First-principles data

Task: estimate the r2SCAN, against HSE06's band edges result for interstitial H in HgTe (P3221) (remark: relaxed again to a volume 12% larger than its try's).
Answer: donor level below the CBM 0.25 eV, depth ΔE of the deepest defect level from the closer of E$_c$ and E$_v$ 0.25 eV, acceptor ionization energy 1.02 eV and formation energy of H_i⁺ at the VBM 0.85 eV

Task: estimate the r2SCAN, against HSE06's band edges result for an interstitial Cl atom in kyanite-type Al$_2$GeO$_5$.
Answer: donor level below the CBM 2.68 eV, acceptor ionization energy 3.36 eV and depth ΔE of the deepest defect level from the closer of E$_c$ and E$_v$ 2.68 eV

Task: estimate the a hydrogen-like model (on r2SCAN+rVV10's band mass) result for an interstitial K atom in BeGeSb$_2$ (I-42d) (remark: a hydrogen-like estimate).
Answer: donor level below the CBM 0.02 eV and depth ΔE of the deepest defect level from the closer of E$_c$ and E$_v$ 0.02 eV

Task: estimate the a hydrogen-like model (on r2SCAN+rVV10's band mass) result for interstitial Zn in HgCdTe2 (P-4m2) (remark: a hydrogen-like estimate).
Answer: donor level below the CBM 0.00 eV and depth ΔE of the deepest defect level from the closer of E$_c$ and E$_v$ 0.01 eV

Task: estimate the r2SCAN, against HSE06's band edges result for an interstitial H atom in Cu$_3$Bi$_2$LaO$_3$Se$_3$ (Pmmn).
Answer: donor level below the CBM 0.72 eV, acceptor ionization energy 1.09 eV, depth ΔE of the deepest defect level from the closer of E$_c$ and E$_v$ 0.72 eV and formation energy of H_i⁺ at the VBM 0.84 eV